Calculated properties

orthorhombic NaGaO2 (space group #33); DFT (r2SCAN); conventional cell volume 209.4 Å³; number of atoms in the cell 16
tetragonal CdZnO2 (space group #115); WC; unit cell volume 55.81 Å³; number of formula units Z 1
KCuO (space group Cmcm); DFT (r2SCAN); conventional cell volume (Z = 4) 255.0 Å³
monoclinic BiO2 (space group #14); DFT (r2SCAN); volume of the unit cell 355.4 Å³; number of atoms in the cell 24
rhombohedral Rb4Ti3Si4O16 (space group #160); DFT (r2SCAN); cell volume (hexagonal axes, 81 atoms) 1328 Å³
Ag2Cu4AsPS8 (space group Pm); PET-OMat-S (machine-learned potential); unit cell volume (16 atoms) 310.2 Å³
rhodochrosite (MnCO3); HSE06+D3 (remark: D3 may have made this false); cell volume (hexagonal axes, 30 atoms) 303.6 Å³
Hf3TiSi2C6 (space group P31m); PET-OMAD-S (machine-learned potential); volume of the conventional unit cell 156.1 Å³; number of formula units Z 1
cubic CrFe3 (space group #223); DFT (PBEsol) (remark: doubtful); cell volume (Z = 2) 88.47 Å³; volume per atom 11.06 Å³
orthorhombic Na2VO3 (space group #70); r2SCAN+U; cell volume V (Z = 16) 1021 Å³; volume per atom 10.64 Å³
rhombohedral InGaSc2N4 (space group #160); r2SCAN+rVV10+SOC; volume of the unit cell (hexagonal axes, 24 atoms) 332.6 Å³; volume per atom 13.86 Å³
orthorhombic GaSc2Al3N6 (space group #38); DFT (PBEsol); unit cell volume 230.0 Å³; number of atoms in the cell 24; volume per atom 9.584 Å³
trigonal Zr5SSe8Te (space group #156); r2SCAN+D3(BJ); unit cell volume 386.0 Å³; number of atoms in the cell 15; volume per atom 25.73 Å³
orthorhombic CaCdFeGaO5 (space group #19); DFT (r2SCAN); cell volume V (36 atoms) 437.4 Å³
monoclinic W3Mo6Se4S38 (space group #5); HSE06+D3; conventional cell volume (Z = 2) 2311 Å³
trigonal ZnTe (space group #156); DFT (r2SCAN); volume of the conventional unit cell (16 atoms) 457.0 Å³